Computed values

According to DFT-r2SCAN, Cr1 Pd4 Pt1 (Pmmm, orthorhombic) has a mean Bader charge (Cr) of 0.94 e, a mean Bader charge (Pd) of -0.19 e and a mean Bader charge (Pt) of -0.19 e.
According to DFT-r2SCAN, SrLa2Ni (C2/m) has an electrons per atom (filled shells, La 5d) of 2.3, a band centre from the Fermi level (filled shells, La 5d) of -1.49 eV, an electrons per atom (filled shells, La 4f) of 0.1, a band centre from the Fermi level (filled shells, La 4f) of -1.67 eV, an electrons per atom (filled shells, Ni 3d) of 8.8 and a band centre from the Fermi level (filled shells, Ni 3d) of -2.40 eV.
At the DFT-r2SCAN level, Hf2NbVGe2 (Immm) shows a computed band gap with spin-orbit coupling of 0.00 eV.
At the r2SCAN with spin–orbit coupling level, Cr1 Ga1 Mg2 N4 (Pmn21, orthorhombic) shows a spin magnetisation of 0.12 T.
According to DFT-HSE06, Cd6 Mg2 S1 Se6 Te1 (P1, triclinic) has a computed band gap of 1.92 eV.
At the r2SCAN+rVV10 level, Ba1 S2 Sn1 (Pm, monoclinic) (at 300 K) shows a lattice thermal conductivity of 2.8 W/(m K), an isotopically pure lattice thermal conductivity of 2.8 W/(m K), a lattice thermal conductivity in 100 nm grains of 2.1 W/(m K), a lattice thermal diffusivity of 2.0 mm²/s, an isochoric heat capacity of 1.41 MJ/(m³ K) and a heat capacity weighted anharmonic linewidth percent of frequency of 2.6.
According to r2SCAN with spin–orbit coupling, C2H6AlF4N5 (Fdd2, orthorhombic) has a valence spin splitting of 0.00 meV and a conduction spin splitting of 0.00 meV.
According to DFT-HSE06, F6 Li1 Ra1 V1 (C2, monoclinic) has a computed least direct gap of 3.74 eV and a computed band gap with spin-orbit coupling of 3.74 eV.
At the DFT-r2SCAN level, Hf1 N3 Sc2 (P-3m1, trigonal) shows an elastic constant (C11) of 478 GPa, an elastic constant (C12) of 111 GPa, an elastic constant (C13) of 112 GPa, an elastic constant (C33) of 466 GPa, an elastic constant (C44) of 179 GPa and an elastic constant (C14) of 2.2 GPa.
At the r2SCAN+U+rVV10 level, Br4 Li1 Mn1 Rb1 (P21/m, monoclinic) shows a mean Bader charge (Rb) of 0.86 e, a mean Bader charge (Li) of 0.90 e, a mean Bader charge (Mn) of 1.30 e and a mean Bader charge (Br) of -0.77 e.
According to r2SCAN+rVV10, Cl5 In4 Tl1 (I4/m, tetragonal) has a mean Bader basin volume (Tl) of 32.2 Å³, a mean Bader basin volume (In) of 30.6 Å³ and a mean Bader basin volume (Cl) of 32.4 Å³.
According to DFT-r2SCAN, Hf1 Nb1 P2 Si2 (P4mm, tetragonal) has a resistivity times mean free path along worst axis of 63.0 ×10⁻¹⁶ Ω m².
According to r2SCAN+U, Cu5Cr2O10 (P-1) has a volume of 11.8 Å³ per atom.
At the DFT-r2SCAN level, a (100) slab of Ca1 O6 Sr2 W1 (P21/c, monoclinic) shows a surface energy of 1.28 J/m².
According to r2SCAN+rVV10, Be3 Mg1 Se4 (P-43m, cubic) (temperature: 300) has a lattice thermal conductivity along c at 300 K by the Boltzmann equation in r2SCAN of 29.16 W/(m K).
According to DFT-r2SCAN, MnRh5Pt2 (I4/mmm) has a net moment of 0.00 μB per atom.